Calculated properties

ordered Ba1.5Sr0.5Pd (C2/m, monoclinic) was studied in r2SCAN+rVV10, where its layer thickness z_max − z_min from atomic coordinates equals 3.52 Å, its basal spacing of the crystal equals 7.25 Å and its closest interlayer contact distance equals 4.65 Å.
WLa2Te6O18 (P3c1, trigonal) was studied in r2SCAN+rVV10, where its layer thickness z_max − z_min from atomic coordinates equals 7.48 Å, its layer strain upon isolation from the bulk equals 0.0 %, its basal spacing of the crystal equals 10.07 Å and its closest interlayer contact distance equals 2.97 Å.
Within r2SCAN+rVV10, chromium diselenide (CrSe2) (P-3m1, trigonal) is found to have a layer thickness z_max − z_min from atomic coordinates of 3.01 Å, a basal spacing of the crystal of 5.67 Å and a closest interlayer contact distance of 3.46 Å.